Q: What does DFT (r2SCAN) give for In8ZrRu(BO3)10 (space group P-1, #2)?
A: The unit-cell volume (50 atoms) is 520.5 Å³.

Task: estimate the DFT (r2SCAN) result for WOBr3 (space group C2/m).
Answer: unit-cell volume (20 atoms) 539.8 Å³

Q: What does DFT (r2SCAN) give for Mn3Co (space group Cmcm, #63)?
A: The unit-cell volume is 205.9 Å³, the number of atoms in the cell is 16 and the volume per atom is 12.87 Å³.

Q: What does DFT-PBEsol give for Ir4Rh (space group I4/m)?
A: The unit-cell volume is 139.5 Å³ and the number of atoms in the cell is 10.

Task: estimate the DFT-PBEsol result for Mg6TeSeO12 (space group R-3, #148).
Answer: unit-cell volume (hexagonal axes) 643.1 Å³, number of formula units Z 3 and volume per atom 10.72 Å³

Q: What does SevenNet-l3i5 (machine-learned potential) give for GaAlO3 (space group R3c, #161)?
A: The unit-cell volume (hexagonal axes, 30 atoms) is 281.3 Å³ and the volume per atom is 9.376 Å³.

Q: What does r²SCAN+rVV10 give for Cs2Mn3Te4 (space group Ibam, #72)?
A: The unit-cell volume (Z = 4) is 1250 Å³.

Task: estimate the DFT (LDA) result for Sn3SSe5 (space group R3).
Answer: unit-cell volume (hexagonal axes) 652.2 Å³, number of atoms in the cell 27 and volume per atom 24.16 Å³

Task: estimate the r²SCAN+D3(BJ) result for MgLaScCd (space group F-43m, #216).
Answer: unit-cell volume 418.1 Å³ and number of atoms in the cell 16

Task: estimate the PET-OMAD-S (machine-learned potential) result for In2S3 (space group Imm2).
Answer: unit-cell volume (10 atoms) 257.2 Å³

Task: estimate the HISS result for SrZnSi (space group P-6m2).
Answer: unit-cell volume 72.41 Å³ and number of formula units Z 1

Q: What does DFT (r2SCAN) give for Ta4Nb4Re (space group I4/mmm, #139)?
A: The unit-cell volume is 315.4 Å³ and the number of atoms in the cell is 18.

Task: estimate the DFT (r2SCAN) result for In6Se7 (space group P21/m, #11).
Answer: unit-cell volume 686.1 Å³ and number of atoms in the cell 26

Q: What does hybrid DFT (HSE06) give for Ba2CaAl (space group P4mm, #99)?
A: The unit-cell volume is 179.4 Å³ and the number of atoms in the cell is 4.

Task: estimate the HSE12s result for Mg4Au3Sb (space group I4/mmm, #139).
Answer: unit-cell volume (16 atoms) 307.9 Å³ and volume per atom 19.24 Å³

Task: estimate the DFT-PBE result for NaLiTaNbSe6 (space group R3, #146).
Answer: unit-cell volume (hexagonal axes) 712.9 Å³, number of formula units Z 3 and volume per atom 23.76 Å³

Q: What does SevenNet-l3i5+D3(BJ) (machine-learned potential) give for KNbS3 (space group R3m, #160)?
A: The unit-cell volume (hexagonal axes) is 345.7 Å³ and the number of formula units Z is 3.

Task: estimate the WC result for Ru5Mo (space group P-3m1, #164).
Answer: unit-cell volume (12 atoms) 165.9 Å³ and volume per atom 13.82 Å³

Task: estimate the DFT (r2SCAN) result for Sc6Ga2C (space group P4/mmm, #123).
Answer: unit-cell volume (9 atoms) 174.5 Å³ and volume per atom 19.39 Å³

Task: estimate the DFT-PBE result for Cu (space group Fm-3m).
Answer: unit-cell volume (4 atoms) 47.41 Å³

Task: estimate the DFT-PBEsol result for ordered Al0.25Ga0.75N (space group Cm, #8).
Answer: unit-cell volume 178.2 Å³ and number of atoms in the cell 16

Q: What does DFT-PBEsol give for CrAl3 (space group Pm-3m, #221)?
A: The unit-cell volume is 57.81 Å³, the number of formula units Z is 1 and the volume per atom is 14.45 Å³.

Q: What does Stillinger-Weber (force field) give for Hg4Zn2S3Te3 (space group P3m1, #156)?
A: The unit-cell volume is 328.3 Å³ and the number of atoms in the cell is 12.

Task: estimate the DFT (r2SCAN) result for TaC (space group F-43m).
Answer: unit-cell volume 111.4 Å³, number of atoms in the cell 8 and volume per atom 13.93 Å³

Q: What does DFT-PBEsol give for Ir3NiSi8 (space group Pmmm, #47)?
A: The unit-cell volume is 176.1 Å³ and the number of formula units Z is 1.

Task: estimate the DFT-PBEsol result for Zr3SiO8 (space group P-4m2).
Answer: unit-cell volume (12 atoms) 127.2 Å³

Task: estimate the DFT (r2SCAN) result for Re3Se4Br (space group P21/c).
Answer: unit-cell volume (Z = 4) 842.2 Å³

Q: What does vdW-DF give for Cd4HgSeTe4 (space group I-4m2)?
A: The unit-cell volume is 724.8 Å³ and the number of atoms in the cell is 20.

Task: estimate the DFT (r2SCAN) result for SrIrSiGe2 (space group Fmm2, #42).
Answer: unit-cell volume 392.3 Å³ and number of formula units Z 4

Q: What does SevenNet-0 (machine-learned potential) give for Ge2ZrTiO6 (space group R3m, #160)?
A: The unit-cell volume (hexagonal axes, 30 atoms) is 415.0 Å³.

Q: What does hybrid DFT (HSE06) give for HfGa2 (space group Cmcm)?
A: The unit-cell volume is 215.6 Å³ and the number of formula units Z is 4.

Task: estimate the DFT (r2SCAN) result for CsGdSiO4 (space group I-4, #82).
Answer: unit-cell volume (14 atoms) 315.4 Å³ and volume per atom 22.53 Å³